First-principles data

* tetragonal Ga3MgY2Zn4 (P-4m2, tetragonal): r2SCAN unit-cell volume 185.0 Å³, number of atoms in the cell 10
* triclinic C28H20Br2HgN8O2 (P-1, triclinic): r2SCAN+rVV10 unit-cell volume 638.1 Å³, number of formula units Z 1
* ScPdAgZn (F-43m): HSE03+SOC cell volume 270.6 Å³, number of formula units Z 4
* hexagonal PRb3 (P6_3/mmc, hexagonal): BLYP unit cell volume (Z = 2) 354.5 Å³, volume per atom 44.31 Å³
* rhombohedral O8PbSe2Tl2 (R-3m, rhombohedral): WC cell volume (hexagonal axes) 634.7 Å³, number of atoms in the cell 39
* YCuSn (P63mc): r2SCAN unit-cell volume 129.0 Å³, number of formula units Z 2, volume per atom 21.50 Å³
* Pb2SnTiO6 (P4/mmm): PBEsol cell volume V (Z = 1) 127.6 Å³
* orthorhombic ordered Mg0.5Zn0.5Te (Fdd2, orthorhombic): PET-OMat-S+D3(BJ) (machine-learned potential) unit cell volume 979.2 Å³, number of atoms in the cell 32
* rutile CrO2 (P4_2/mnm, tetragonal): PBE0 unit cell volume 55.68 Å³, number of atoms in the cell 6
* tetradymite-type Sb2SeTe2: LDA unit cell volume (hexagonal axes, Z = 3) 447.1 Å³
* CsAlW2O8 (R-3m): r2SCAN unit cell volume (hexagonal axes) 713.2 Å³, number of formula units Z 3
* monoclinic CN4Si2 (C2, monoclinic): r2SCAN+rVV10 unit cell volume 355.6 Å³, number of atoms in the cell 28
* rhombohedral BiGaO3 (R3c, rhombohedral): LDA volume of the conventional unit cell (hexagonal axes) 347.9 Å³, number of atoms in the cell 30, volume per atom 11.60 Å³
* orthorhombic Co3HfIn3Zn3Zr2 (Imm2, orthorhombic): r2SCAN unit-cell volume 385.1 Å³, number of atoms in the cell 24
* monoclinic AlGaO3 (P2_1/m, monoclinic): HSE06 unit cell volume (Z = 2) 106.5 Å³
* tetragonal Au2Ni (I4/mmm, tetragonal): EAM (force field) unit cell volume (6 atoms) 90.30 Å³, volume per atom 15.05 Å³
* orthorhombic ordered Sn0.5Si0.5O2 (Cmmm, orthorhombic): LDA unit cell volume 115.3 Å³, number of atoms in the cell 12
* tetragonal Ca2CdH6 (I4/mmm, tetragonal): r2SCAN unit cell volume 205.0 Å³, number of atoms in the cell 18, volume per atom 11.39 Å³
* orthorhombic Al16Ca2Pt9 (Immm, orthorhombic): r2SCAN cell volume (Z = 2) 902.3 Å³
* trigonal H6KNaRbRh (P3m1, trigonal): r2SCAN+D3(BJ)-ATM+SOC unit cell volume 166.0 Å³, number of atoms in the cell 10
* tetragonal FeNi3 (I4/mmm, tetragonal): HSE06 cell volume 89.93 Å³, number of atoms in the cell 8
* rhombohedral BiO6Sc2Ti (R3, rhombohedral): MACE-MPA-0 (machine-learned potential) conventional cell volume (hexagonal axes, 30 atoms) 382.3 Å³
* Ge2SbAlTe5 (P3m1): LDA unit cell volume 244.1 Å³, number of formula units Z 1
* monoclinic BaS2Se4Sr5 (Cm, monoclinic): MACE-MPA-0+D3(BJ) (machine-learned potential) unit cell volume (24 atoms) 720.1 Å³